First-principles data

(121)-oriented Th<sub>4</sub>As<sub>3</sub>S surface (space group P2/c)
functional: DFT (r2SCAN)
remark: on (121), next to Th
barrier to splitting gaseous NH3 in r2SCAN: 0.19 eV
transition-state energy for splitting NH3 in r2SCAN: 0.19 eV

(010)-oriented Ti<sub>8</sub>CN<sub>3</sub> surface (space group Cmmm)
functional: DFT (r2SCAN)
remark: on (010), with the saddle 0.85 eV below the gas
barrier to splitting gaseous NH3 in r2SCAN: 0.00 eV